DFT results

DFT (PBEsol) run on NbSiC₂ (space group P6₃mc) finished: DOS within ~0.4 eV of E_F = 0.398 states/eV per atom
DFT (PBE) run on palladium nickel silicide PdNi₃Si₄ (space group Pm) finished: DOS within ~0.4 eV of E_F = 0.283 states/eV per atom